Simulation summary

compound & space group & system & theory & result \\
\hline
CeHf3O8 & P-1 & - & DFT-r2SCAN & net magnetic moment μ 0.00 Bohr magnetons per atom \\
Ge3I4Br2 & P-3m1 & - & r2SCAN+rVV10 & density ρ 4.87 g/cm^3; formation energy ΔE_cp relative to the most competing phases 12 meV/atom; E_coh 2.71 eV atom⁻¹ \\
Cd2AgTlCl8 & #10 & - & r2SCAN+rVV10 & theoretical minimum vertical gap between the valence and conduction bands 0.86 eV; bandgap calculated with spin–orbit coupling (SOC) 0.75 eV \\
Al3Ca3P & #11 & - & DFT-r2SCAN & Ca 3d partial density of states at the Fermi level per eV per Ca atom 0.19; Al 3p partial density of states at the Fermi level per eV per Al atom 0.38; P 3p partial density of states at the Fermi level per eV per P atom 0.099 \\
TaAu2Pd & Pmmn & - & MN12-L & reflectance at 589 nm 47.19 %; refractive index at a wavelength of 589 nm 3.763; absorption index k at 589 nm 2.411; refractive index at a wavelength of 193 nm 1.447; absorption index k at 193 nm 2.281 \\
BaLaAuTeSe2 & Cmcm & F on Te's site, in the growth that favours it most & r2SCAN+rVV10 with HSE06 band edges & formation energy at the VBM for charge state +1 1.06 eV; formation energy at the VBM for charge state -1 2.60 eV \\
CdC5ONH5Cl2 & #15 & electrons & HSE06 with spin–orbit coupling & Seebeck coefficient α for a doping density of 1e+18/cm³ at 900 K -749 μV K⁻¹; Seebeck coefficient α for a doping density of 1e+19/cm³ at 900 K -550 μV K⁻¹; Seebeck coefficient α for a doping density of 1e+20/cm³ at 900 K -351 μV K⁻¹; Seebeck coefficient α for a doping density of 1e+21/cm³ at 900 K -143 μV K⁻¹ \\
In2AgZr5 & #140 & (110) face & DFT-r2SCAN & workfunction 3.83 eV \\
Ag3CaSr2 & #164 & - & DFT-r2SCAN & Sr 4d partial density of states at the Fermi level per eV per Sr atom 1.13; Ca 3d partial density of states at the Fermi level per eV per Ca atom 0.76; Ag 4d partial density of states at the Fermi level per eV per Ag atom 0.034 \\
Cr2EuNaO8 & #119 & - & DFT-r2SCAN & O 2p electron count per atom (filled states) 4.7; O 2p-band center vs. VBM (occupied states) -2.02 eV \\
Pb3Pd5 & #59 & (011) face & DFT-r2SCAN & surface energy per unit area 0.83 J m⁻² \\
Al7ZnSr2 & #115 & - & DFT-r2SCAN & mean Bader atomic volume of strontium 19.6 Å^3; mean Bader atomic volume of zinc 22.9 Å^3; mean Bader atomic volume of aluminum 22.3 Å^3 \\